First-principles data

Compound, Symmetry, Functional, Result
rhombohedral Co₇Mn₃Dy₂, R3m, DFT-r2SCAN, "unit cell volume (hexagonal axes, 36 atoms) 511.6 Å³; volume per atom 14.21 Å³"
BiIn2GaO6, R3, MACE-MPA-0 (machine-learned potential), unit cell volume (hexagonal axes) 391.4 Å³; number of atoms in the cell 30
YNiSiH, P4/nmm, DFT-r2SCAN, volume of the conventional unit cell 109.4 Å³; number of atoms in the cell 8
monoclinic Zn₂NiCuGe, P2/m, HSEsol, conventional cell volume 136.8 Å³; number of atoms in the cell 10; volume per atom 13.68 Å³
trigonal CoFe₄V, P3m1, DFT-r2SCAN, unit cell volume (6 atoms) 71.40 Å³; volume per atom 11.90 Å³
CuAl, Pm-3m, MS2, unit-cell volume 25.82 Å³; number of atoms in the cell 2; volume per atom 12.91 Å³
trigonal Al₄Te₂SeS, P3m1, PET-MAD-S 1.6+D3(BJ) (machine-learned potential), cell volume 217.1 Å³; number of formula units Z 1; volume per atom 27.14 Å³
monoclinic Pb₅TlCl₁₁, C2/m, r²SCAN+rVV10, cell volume V (Z = 2) 990.4 Å³
trigonal MoWSe₂Te₂, P3m1, PBE+rVV10L, conventional cell volume (6 atoms) 137.9 Å³
tetragonal TiBa₃O₅, I4/mcm, DFT-PBE, volume of the unit cell 655.2 Å³; number of atoms in the cell 36
rhombohedral GaRe₂C, R3m, optPBE-vdW, "conventional cell volume (hexagonal axes, Z = 3) 153.7 Å³"
orthorhombic VTiNa₂O₅, Cmc2₁, r²SCAN+U, unit cell volume (36 atoms) 423.0 Å³; volume per atom 11.75 Å³
orthorhombic Zn₂LiF₅, Cmcm, DFT-r2SCAN, unit cell volume 387.5 Å³; number of formula units Z 4; volume per atom 12.11 Å³
cubic Rb₃PoF, Pm3̄m, PET-MAD-S 1.6 (machine-learned potential), unit cell volume (Z = 1) 173.6 Å³
cubic Mo₂TaTi, Fm3̄m, DFT-r2SCAN, conventional cell volume 259.0 Å³; number of formula units Z 4
Y2Zn2TaN5, Cm, DFT-r2SCAN, cell volume V (Z = 16) 2139 Å³; volume per atom 13.37 Å³
cubic GaYO₃, Pm3̄m, DFT-PBEsol, unit cell volume (Z = 1) 54.51 Å³
orthorhombic AlB₅As₆, Amm2, PBE+D3(BJ), cell volume V (Z = 2) 443.5 Å³
tetragonal copper(I) tetraiodomercurate(II), P4̄2m, DFT-PBE, conventional cell volume 245.3 Å³; number of formula units Z 1
IrO3, R-3c, DFT-r2SCAN, "unit-cell volume (hexagonal axes, Z = 6) 255.4 Å³"
rhombohedral silver indium sulfide, R3̄m, PET-OMat-S (machine-learned potential), "unit cell volume (hexagonal axes, Z = 3) 243.8 Å³"
rhombohedral Zn₅S₃Se₂, R3̄m, DFT-r2SCAN, unit cell volume (hexagonal axes) 516.6 Å³; number of formula units Z 3
orthorhombic GaAu, Pnma, DFT-PBEsol, unit cell volume (8 atoms) 138.9 Å³; volume per atom 17.37 Å³
orthorhombic Mo₂Nb₄Si₃Ge, Immm, PET-OMat-S (machine-learned potential), volume of the conventional unit cell (40 atoms) 631.9 Å³; volume per atom 15.80 Å³